| Formula | Symmetry | Functional | Remark | Result |
|---|---|---|---|---|
| Fe₅Pt₄Ni | Pmmm, #47 | r²SCAN | - | cell volume 134.4 Å³; number of formula units Z 1; volume per atom 13.44 Å³ |
| Tl₂Cu₃FeSe₄ | Cmme, #67 | r²SCAN | - | cell volume V (Z = 4) 870.0 Å³ |
| CeTh | P4/nmm, #129 | r²SCAN | - | unit cell volume 120.4 Å³; number of atoms in the cell 4 |
| TiAl4C4 | P-3m1 | GGA-PBE | - | cell volume V (Z = 1) 101.5 Å³; volume per atom 11.28 Å³ |
| Sr2MgIr3 | P63/mmc | r²SCAN | - | unit cell volume (Z = 2) 239.2 Å³; volume per atom 19.93 Å³ |
| RuSi₂ | Cmce, #64 | r²SCAN | - | unit-cell volume (48 atoms) 668.6 Å³ |
| Rb₂O₈IBr | I4̄m2, #119 | SG4 | - | volume of the conventional unit cell 481.6 Å³; number of formula units Z 2 |
| C15 NpRu₂ | - | r²SCAN | doubtful | unit cell volume 423.3 Å³; number of atoms in the cell 24 |
| GaNbO₄ | I4̄m2, #119 | r²SCAN | - | unit cell volume 145.5 Å³; number of atoms in the cell 12 |
| IrRhAg2 | P3m1 | PET-OMat-S (machine-learned potential) | - | cell volume V (Z = 1) 63.34 Å³; volume per atom 15.84 Å³ |
| BP | R3̄m, #166 | GGA-PBE | - | unit-cell volume (hexagonal axes, Z = 6) 141.8 Å³ |
| Sc₆PtAl₂ | P6̄2m, #189 | GGA-PBEsol | - | unit cell volume (9 atoms) 187.7 Å³ |
| AuAg | R3̄m, #166 | WC | - | unit-cell volume (hexagonal axes, Z = 3) 102.3 Å³; volume per atom 17.05 Å³ |
| Ti₃Ni₃GeSi₂ | P6̄, #174 | MACE-MPA-0 (machine-learned potential) | - | unit-cell volume (Z = 1) 121.0 Å³ |
| SrInAlS4 | P4/nbm | PET-OMat-S (machine-learned potential) | - | cell volume 365.9 Å³; number of formula units Z 2 |
| CrMn₃Ni₁₂ | P4/mmm, #123 | r²SCAN | - | unit cell volume (Z = 1) 177.8 Å³; volume per atom 11.11 Å³ |
| Tl₂BiInO₄ | P2/c, #13 | r2SCAN+rVV10 | - | volume of the unit cell 269.4 Å³; number of formula units Z 2 |
| LaP₃O₉·3H₂O | P6̄, #174 | r2SCAN+rVV10 | - | volume of the unit cell 233.9 Å³; number of atoms in the cell 22; volume per atom 10.63 Å³ |
| Hf2Zr2CN | C2 | GGA-PBEsol | - | volume of the unit cell (12 atoms) 192.9 Å³ |
| Cd₄Te₃Se | P4̄3m, #215 | PET-OMat-S+D3(BJ) (machine-learned potential) | - | volume of the conventional unit cell 265.2 Å³; number of formula units Z 1; volume per atom 33.16 Å³ |
| K₂TaCl₆ | Fm3̄m, #225 | GGA-PBE | - | volume of the conventional unit cell 1036 Å³; number of atoms in the cell 36 |
| InGaAl₂P₂Sb₂ | P2, #3 | PBEsol+D3(BJ)+SOC | - | unit-cell volume 198.5 Å³; number of formula units Z 1; volume per atom 24.82 Å³ |
| Sr2ZrTaO6 | Fm-3m | SevenNet-l3i5 (machine-learned potential) | - | cell volume (Z = 4) 564.6 Å³; volume per atom 14.12 Å³ |
| Cu4P | I4/m | HSE12 | - | volume of the conventional unit cell (10 atoms) 121.2 Å³; volume per atom 12.12 Å³ |